Simulation summary

According to DFT-r2SCAN, ZnPd2Se3 [P-3m1] has a unit cell volume of 234.1 Å³ and a number of atoms in the cell of 12.
According to r2SCAN+rVV10, Cs2MgGeBr6 [Fm-3m] has a conventional cell volume (Z = 4) of 1284 Å³.
According to r2SCAN+rVV10, Tl2InReO6 [Fm-3m] has a unit-cell volume of 536.8 Å³, a number of atoms in the cell of 40 and a volume per atom of 13.42 Å³.
At the BLYP level, Ba2TiPbO6 [P4/mmm] shows a unit cell volume (10 atoms) of 157.0 Å³.
At the DFT (LDA) level, B20 cobalt monosilicide [P2_13] shows a volume of the conventional unit cell of 82.39 Å³ and a number of atoms in the cell of 8.
At the DFT-PBEsol level, Mo3Ag [P2/m] shows a volume of the unit cell of 62.59 Å³ and a number of atoms in the cell of 4.
At the r2SCAN50 level, Mg4SSeTe2 [Amm2] shows a volume of the conventional unit cell of 447.9 Å³ and a number of formula units Z of 2.
At the PET-MAD-S 1.6 (machine-learned potential) level, KScIn2I5Cl [P1] shows a conventional cell volume of 421.6 Å³ and a number of formula units Z of 1.
At the r2SCAN+rVV10 level, CdPbSSe [P-6m2] shows a cell volume of 196.1 Å³ and a number of atoms in the cell of 8.
At the DFT-r2SCAN level, cubic perovskite strontium chromite [Pm-3m] shows a volume of the unit cell of 55.35 Å³ and a number of formula units Z of 1.
According to DFT-r2SCAN, LuCuO2 [R-3m] has a unit cell volume (hexagonal axes, 12 atoms) of 173.6 Å³ and a volume per atom of 14.47 Å³.
According to PBE+D3(BJ), zirconium(IV) telluride (ZrTe2) [Pa-3] has a unit cell volume of 352.9 Å³ and a number of formula units Z of 4.
At the PET-OMat-S (machine-learned potential) level, Rh3Al5 [P-6m2] shows a conventional cell volume (Z = 1) of 118.9 Å³.
According to DFT (LDA), tungsten tetrabromide oxide (WOBr4) [I4] (remark: doubtful) has a unit-cell volume (12 atoms) of 273.9 Å³ and a volume per atom of 22.83 Å³.
At the DFT-r2SCAN level, CsGaSI2 [P-1] shows a volume of the unit cell of 431.2 Å³, a number of atoms in the cell of 10 and a volume per atom of 43.12 Å³.
At the DFT-HSE06 level, SrCuNiZn2 [Cmcm] shows a cell volume of 375.3 Å³ and a number of formula units Z of 4.